Calculated properties

crystal  symmetry  case  theory  remark  result
MgO  Fm-3m  F on O's site next to a vacancy of Mg  HSE06 hybrid DFT  -  spin magnetic moment in the +1 charge state 2 Bohr magnetons; spin magnetic moment in the 0 charge state 1 Bohr magnetons; spin magnetic moment in the -1 charge state 0 Bohr magnetons
(311)-oriented simple cubic Po surface  -  film 7.0 angstroms in thickness  DFT (PBEsol)  -  N(E) within ~0.2 eV of EF 0.681 states/eV per atom
orthorhombic perovskite BaPbO₃  -  -  r2SCAN meta-GGA  -  calculated spin-orbit-corrected direct band-gap energy 0.27 eV
Pt₂SeS₃  C2/m, No. 12  temperature: 600 K  r2SCAN+rVV10  -  phonon thermal conductivity 29 W/m-K; isotopically pure lattice thermal conductivity 30 W/m-K; lattice thermal conductivity at a grain size of 100 nm 14 W/m-K; lattice thermal diffusivity αL 15 mm²/s; CV 1.94 MJ/(m³ K); anharmonic phonon line width in % of frequency (heat-capacity-weighted average) 0.83
rock-salt SrTe  Fm3̄m, No. 225  temperature: 300 K  r2SCAN+rVV10  -  phonon thermal conductivity 11 W/m-K; isotopically pure lattice thermal conductivity 12 W/m-K; lattice thermal conductivity at a grain size of 100 nm 7.5 W/m-K; lattice thermal diffusivity αL 10 mm²/s; CV 1.10 MJ/(m³ K); anharmonic phonon line width in % of frequency (heat-capacity-weighted average) 0.83
AlN  Pmn21  (190) surface  r2SCAN meta-GGA  -  surface energy 2.47 J/m²
Mg₄GaPb  R3̄m, No. 166  -  MACE-MPA-0 (machine-learned potential)  -  configurational energy (P4/mmm ordering taken as zero) -2.115 meV per atom
NiNbON  P4/nmm, No. 129  -  r2SCAN meta-GGA  -  formation energy -0.83 eV/atom
crystalline Al₃W deposited on a-Al₂O₃, with 2 O/nm² at the interface  -  -  r2SCAN meta-GGA  a learned potential made the glass  Φm,vac (separated metal slab) 4.326 eV; unrelaxed W_sep 1.919 J/m²
NbS5  Cmcm  -  r2SCAN+rVV10  -  formation energy -0.51 eV/atom
Ti2PdC  R-3m  -  r2SCAN meta-GGA  -  magnitude of the Pd quadrupole coupling constant 126 MHz; highest zero-field quadrupole resonance frequency of the Pd nuclei 37.9 MHz; Vzz(C) 0.18 ×10²¹ V/m²; electric field gradient asymmetry η at the carbon nucleus 0.00
MgZnS₂  Pmc2₁, No. 26  aluminum replacing magnesium, in the growth limit that most favours this defect  r2SCAN with HSE06 band edges  -  charge-state +1 formation energy (EF at the VB maximum) -2.43 eV; charge-state 0 formation energy (EF at the VB maximum) 1.39 eV; charge-state -1 formation energy (EF at the VB maximum) 5.23 eV
BaSrCu2Se2F2  P4mm  -  r2SCAN meta-GGA  -  bandgap pressure coefficient αP 78.7 meV/GPa; calculated hydrostatic deformation potential of the gap (dE_g/dlnV) -4.94 eV; calculated volume deformation potential of the minimum direct band gap -4.94 eV; modulus of hydrostatic compression 62.7 GPa
SrZn₂O₃  Cmmm, No. 65  -  CHGNet 0.3.0 (machine-learned potential)  without LO-TO splitting  highest Γ-point phonon frequency 554 cm-1
wurtzite BeO  -  fluorine replacing oxygen complexed with fluorine replacing oxygen  r2SCAN meta-GGA  F_O–F_O(-3) may not be converged  ε(-2/-3) − Ev 7.67 eV
Cd₄MgS₄Se  R3m, No. 160  +1.6% biaxial strain parallel to (112̄0)  PBEsol+D3  -  calculated bandgap 0.86 eV
Ce₃N₂Te₂  C2/m, No. 12  -  HSE06 hybrid DFT  -  calculated bandgap 1.25 eV
Co₄Pd  P3̄m1, No. 164  -  r2SCAN meta-GGA  -  transverse sound velocity vt of the polycrystalline aggregate 2.925 km/s; Debye temperature from elastic constants 429.8 K
Sr₃CaN₂Br₂  Pm, No. 6  -  DFT (PBEsol)  -  mean separation ⟨d⟩ between strontium and its 3 closest neighbors 2.598 Å; mean separation ⟨d⟩ between calcium and its 3 closest neighbors 2.486 Å
FeRhPtCu  F4̄3m, No. 216  -  HSE06 hybrid DFT  -  calculated bandgap 0.00 eV
ZnSn₂Te  R3m, No. 160  -  HSE06 hybrid DFT  -  calculated bandgap 0.62 eV
ZrPd4As2  P42/mnm  -  r2SCAN meta-GGA  -  N_4d(EF) of Zr in states/(eV·Zr atom) 1.77; N_4d(EF) of Pd in states/(eV·Pd atom) 0.53; N_4s(EF) of As in states/(eV·As atom) 0.058; N_4p(EF) of As in states/(eV·As atom) 0.46
Rh4Co5Ni  P-6m2  +2% uniaxial strain along [11-20]  DFT (PBEsol)  -  N(E) within ~0.2 eV of EF 1.300 states/eV per atom; spin polarization ratio near the Fermi energy -10.95 %; highest spin moment of any atom 1.742 Bohr magnetons; E_strained − E_unstrained 4.614 meV per atom; σ_uniaxial (tensile > 0) 6.083 GPa
MgAgGaTe3  Cm  -  PET-OMat-S (machine-learned potential)  -  lowest zone-center optical phonon frequency (negative if imaginary) 32.10 cm-1